Calculated properties

formula, space group, theory, result
In3PdIr2Mg3, No. 189, HSE06, volume of the conventional unit cell (9 atoms) 158.9 Å³; volume per atom 17.66 Å³
PbSnS2, R-3m, PBE, "unit cell volume (hexagonal axes, Z = 3) 312.6 Å³"